Calculated properties

[PET-MAD, harmonic, on a structure that the potential relaxed and DFT didn't] orthorhombic SrMg2O3 (strontium magnesium oxide) (Immm, orthorhombic): upper edge divided by lower edge of the lowest-frequency gap in the phonon spectrum computed with a machine-learning force field (1 without a gap) = 1, zero-point energy from a machine-learned potential = 64.2 meV/atom, vibrational entropy at 298 K from a machine-learning potential = 111.0 J/(mol K)
[PET-MAD, harmonic, on a structure that the potential relaxed and DFT didn't] cubic Sr3SnOS4 (I-43m, cubic): upper edge divided by lower edge of the lowest-frequency gap in the phonon spectrum computed with a machine-learning force field (1 without a gap) = 1.65, zero-point energy from a machine-learned potential = 38.3 meV/atom, vibrational entropy at 298 K from a machine-learning potential = 298.8 J/(mol K)
[PET-MAD, harmonic, on a structure that the potential relaxed and DFT didn't] orthorhombic NbNi3P3 (niobium nickel phosphide) (Pbam, orthorhombic): upper edge divided by lower edge of the lowest-frequency gap in the phonon spectrum computed with a machine-learning force field (1 without a gap) = 1, zero-point energy from a machine-learned potential = 45.4 meV/atom, vibrational entropy at 298 K from a machine-learning potential = 173.6 J/(mol K)
[a learned potential, harmonic, on a structure that the potential relaxed and DFT didn't] monoclinic iron sesquioxide (Fe2O3) (C2/m, monoclinic): upper edge divided by lower edge of the lowest-frequency gap in the phonon spectrum computed with a machine-learning force field (1 without a gap) = 1.05, zero-point energy from a machine-learned potential = 68.0 meV/atom, vibrational entropy at 298 K from a machine-learning potential = 93.0 J/(mol K) [lab value: Fe2O3 (R-3c): standard entropy 87.4 J/(mol K) (from free-energy function at 298.15 K)]
[PET-OMat, harmonic, on a structure that the potential relaxed and DFT didn't] tetragonal CuCo3O4 (copper cobalt oxide) (P42/mmc, tetragonal): upper edge divided by lower edge of the lowest-frequency gap in the phonon spectrum computed with a machine-learning force field (1 without a gap) = 1, zero-point energy from a machine-learned potential = 54.2 meV/atom, vibrational entropy at 298 K from a machine-learning potential = 188.0 J/(mol K)
[a learned potential, harmonic, on a structure that the potential relaxed and DFT didn't] monoclinic WGeAs (C2/m, monoclinic): upper edge divided by lower edge of the lowest-frequency gap in the phonon spectrum computed with a machine-learning force field (1 without a gap) = 1, zero-point energy from a machine-learned potential = 34.3 meV/atom, vibrational entropy at 298 K from a machine-learning potential = 90.3 J/(mol K)
[a learned potential, harmonic, on a structure that the potential relaxed and DFT didn't] trigonal GaSiO3 (P-31m, trigonal): upper edge divided by lower edge of the lowest-frequency gap in the phonon spectrum computed with a machine-learning force field (1 without a gap) = 1, zero-point energy from a machine-learned potential = 93.3 meV/atom, vibrational entropy at 298 K from a machine-learning potential = 62.0 J/(mol K)
[PET-MAD, harmonic, on a structure that the potential relaxed and DFT didn't] BaTi2Se5 (P21/m): upper edge divided by lower edge of the lowest-frequency gap in the phonon spectrum computed with a machine-learning force field (1 without a gap) = 1, zero-point energy from a machine-learned potential = 25.8 meV/atom, vibrational entropy at 298 K from a machine-learning potential = 321.6 J/(mol K)
[PET-MAD, harmonic, on a structure that the potential relaxed and DFT didn't] Mg2Sc2O5 (Cmcm): upper edge divided by lower edge of the lowest-frequency gap in the phonon spectrum computed with a machine-learning force field (1 without a gap) = 1, zero-point energy from a machine-learned potential = 69.7 meV/atom, vibrational entropy at 298 K from a machine-learning potential = 142.2 J/(mol K)
[PET-OMat, harmonic, on a structure that the potential relaxed and DFT didn't] monoclinic Ni3ZrO5 (nickel zirconium oxide) (Pc, monoclinic): upper edge divided by lower edge of the lowest-frequency gap in the phonon spectrum computed with a machine-learning force field (1 without a gap) = 1.05, zero-point energy from a machine-learned potential = 59.0 meV/atom, vibrational entropy at 298 K from a machine-learning potential = 180.0 J/(mol K)
[a learned potential, harmonic, on a structure that the potential relaxed and DFT didn't] cubic Mn-Fe compound Mn17Fe12 (I-43m, cubic): upper edge divided by lower edge of the lowest-frequency gap in the phonon spectrum computed with a machine-learning force field (1 without a gap) = 1.02, zero-point energy from a machine-learned potential = 37.4 meV/atom, vibrational entropy at 298 K from a machine-learning potential = 809 J/(mol K)
[PET-MAD, harmonic, on a structure that the potential relaxed and DFT didn't] AgGeSiTe4 (P2/c): upper edge divided by lower edge of the lowest-frequency gap in the phonon spectrum computed with a machine-learning force field (1 without a gap) = 1.31, zero-point energy from a machine-learned potential = 25.3 meV/atom, vibrational entropy at 298 K from a machine-learning potential = 302.4 J/(mol K)
[a learned potential, harmonic, on a structure that the potential relaxed and DFT didn't] Dy3GaO6 (Cmc21): upper edge divided by lower edge of the lowest-frequency gap in the phonon spectrum computed with a machine-learning force field (1 without a gap) = 1.01, zero-point energy from a machine-learned potential = 60.0 meV/atom, vibrational entropy at 298 K from a machine-learning potential = 215 J/(mol K)
[PET-MAD, harmonic, on a structure that the potential relaxed and DFT didn't] trigonal SnIrTeSe6 (P-31c, trigonal): upper edge divided by lower edge of the lowest-frequency gap in the phonon spectrum computed with a machine-learning force field (1 without a gap) = 1, zero-point energy from a machine-learned potential = 24.5 meV/atom, vibrational entropy at 298 K from a machine-learning potential = 353.7 J/(mol K)
[PET-MAD, harmonic, on a structure that the potential relaxed and DFT didn't] monoclinic HfRu2Se6 (hafnium ruthenium selenide) (Pm, monoclinic): upper edge divided by lower edge of the lowest-frequency gap in the phonon spectrum computed with a machine-learning force field (1 without a gap) = 1, zero-point energy from a machine-learned potential = 32.1 meV/atom, vibrational entropy at 298 K from a machine-learning potential = 291.6 J/(mol K)
[a learned potential, harmonic, on a structure that the potential relaxed and DFT didn't] orthorhombic Ba-Pd compound Ba2Pd (Pnma, orthorhombic): upper edge divided by lower edge of the lowest-frequency gap in the phonon spectrum computed with a machine-learning force field (1 without a gap) = 1, zero-point energy from a machine-learned potential = 11.8 meV/atom, vibrational entropy at 298 K from a machine-learning potential = 170.1 J/(mol K)